Calculated properties

formula; space group; system; method; mean width of the phonons, as a share of their frequency, at 300 K by the Boltzmann equation in HSE06, with one element's mass changed [%]; share of the lattice thermal conductivity that is tunnelling between modes at 300 K by the Boltzmann equation in HSE06, with one element's mass changed [%]; share of the heat-carrying phonons' scattering that is by four-phonon collisions at 300 K by the Boltzmann equation in HSE06, with one element's mass changed [%]; free path beyond which half of the heat is carried at 300 K by the Boltzmann equation in HSE06, with one element's mass changed [nm]
CsNiFeF6; Imma; temperature: 300, mass of: Cs, mass: 12.0; Boltzmann equation in the hybrid HSE06, with Cs's mass set to 12; 5.50; 30.40; 20.9; 5.2